DFT results

NbVCl6 (space group Fm-3m)
functional: MS0
volume: 28.9 Å³/atom

GeSi (space group Imm2), 1.5 GPa
functional: r2SCAN
volume: 22.1 Å³/atom

Ca2Ge4NbPt3 (space group P-4m2)
functional: r2SCAN
elastic constant (C11): 146 GPa
elastic constant (C12): 97.6 GPa
elastic constant (C13): 102 GPa
elastic constant (C33): 177 GPa
elastic constant (C44): 35.0 GPa
elastic constant (C66): 42.3 GPa

AgZn2MnS4 (space group I-42m)
functional: r2SCAN
interband ε2 (3 eV): 2.5
interband ε2 (5 eV): 4.4

Cu6TaTe8V (space group P-4m2)
functional: PBEsol
remark: doubtful
mean electronic relative permittivity: 11.24
mean lattice thermal conductivity at 300 K: 4.673 W/(m K)
lattice thermal conductivity across the c axis at 300 K: 4.663 W/(m K)
lattice thermal conductivity along the c axis at 300 K: 4.692 W/(m K)
mean lattice thermal conductivity at 300 K with a single isotope of each element: 4.736 W/(m K)
long-wavelength refractive index (mean over directions): 3.353

PdSe2Ti6 (space group P-62m)
functional: r2SCAN
states at the Fermi level per eV per atom of its element (Ti 3d): 0.62
states at the Fermi level per eV per atom of its element (Pd 4d): 0.16
states at the Fermi level per eV per atom of its element (Se 4p): 0.042

CsCr5S8 (space group C2/m), at 0.5 GPa
functional: OFR2
magnetic moment: 1.07 μB/atom

HfSnSe4 (space group C2/m), at 300 K
functional: r²SCAN+rVV10
frequency below which heat is carried in 100 nm grains (50%): 40 cm-1
frequency below which heat is carried in 100 nm grains (90%): 106 cm-1

FeGe2Zr2 (space group P4/mbm)
functional: r2SCAN
volume: 17.4 Å³/atom

CuLaS2 (space group P21/c)
functional: r²SCAN+SOC
undoped conductivity over relaxation time (best conducting, 900 K): 0.00053 ×10¹⁸ per Ω m s
undoped conductivity over relaxation time (second, 900 K): 0.00046 ×10¹⁸ per Ω m s
undoped conductivity over relaxation time (third, 900 K): 0.00025 ×10¹⁸ per Ω m s

SrYAgS3 (space group Cmcm)
functional: r2SCAN
electron density of states mass: 0.83 m_e
effective density of conduction states at 300 K: 1.9e+19 per cm³
distance to the next conduction band: 0.21 eV
hole mass: 1.1 m_e
hole density of states mass: 1.5 m_e
effective density of valence states at 300 K: 4.8e+19 per cm³

PbS (100) [Fm-3m]/AlInP2 (100) [P-4m2] [zincblende (110)] junction
functional: r²SCAN+rVV10
work of separation: 0.682 J/m²
shortest distance across: 2.29 Å
interface dipole: -1.69 eV

In5PdY3 (space group P-62m)
functional: PBEsol
bulk modulus: 79 GPa

Ba2MgP2 (space group Ibam)
functional: r²SCAN+SOC
remark: The undoped crystal's own electrons and holes change the coefficient by 10 μV/K or more up to 10¹⁸ per cm³ at 900 K, and the second set's often at heavier doping and lower temperature too. Those values hang on the gap, and on giving electrons and holes the same relaxation time. r2SCAN usually makes a gap too narrow. HSE06 gives these bands a gap of 1.27 eV
undoped Seebeck coefficient (600 K): -152 μV/K
undoped Seebeck coefficient (900 K): -150 μV/K

Y2MgCu2 (space group P4/mbm)
functional: r2SCAN
plasma frequency: 4.02 eV
rms Fermi velocity: 3.52 ×10⁵ m/s
resistivity times mean free path: 11.9 ×10⁻¹⁶ Ω m²
lowest plasma frequency: 4.00 eV
highest plasma frequency: 4.06 eV
resistivity times mean free path along best axis: 11.1 ×10⁻¹⁶ Ω m²

O3Sr5 (space group P4/nmm)
functional: r2SCAN
density: 3.58 g/cm³
cohesive energy: 4.31 eV/atom
states at Fermi level: 0.444 per eV per atom

Si2TiW (space group P21/m)
functional: PBEsol
remark: without LO-TO splitting
highest zone-center phonon: 453 cm-1

AuPt2Zn (space group I-4m2)
functional: r2SCAN
lowest optical phonon at the zone centre (negative if imaginary): 86.41 cm⁻¹

Hf2AsP (space group P63/mmc)
functional: r2SCAN
resistivity times mean free path along worst axis: 44.8 ×10⁻¹⁶ Ω m²

Cs6Ti2O7 (space group P21/c)
functional: HSE06
calculated band gap: 4.85 eV

Nb2NiO10Se2 (space group P-1)
functional: r²SCAN+DMFT at 600 K with no U on the anions
photon energy at which an insulator's absorption reaches 5 per μm by DMFT: 3.5 eV
solar absorptance of a 200 nm film by DMFT: 3 %
absorption coefficient at 633 nm by DMFT: 0.0 per μm
reflectance at 633 nm by DMFT: 15 %
gap of the paramagnet in DMFT's optics: 2.7 eV

Ga3La3Rh2 (space group P-62m)
functional: r2SCAN
nearest neighbours (Rh–Ga): 2.54 Å
nearest neighbours (La–Rh): 3.16 Å

CsBrF6 (cesium hexafluorobromate) (space group R-3)
functional: r2SCAN
electron effective mass: 7.10 m_e

Ba2TaO4 (space group I4/mmm), at 6 GPa
functional: r2SCAN
change in volume: -4.161 %